HSE06 with spin–orbit coupling run on YSe2 [P21/c, #14], electrons finished: Seebeck coefficient α for a doping density of 1e+18/cm³ at room temperature = -372 uV/K, Seebeck coefficient α for a doping density of 1e+19/cm³ at room temperature = -188 uV/K, Seebeck coefficient α for a doping density of 1e+20/cm³ at room temperature = -54 uV/K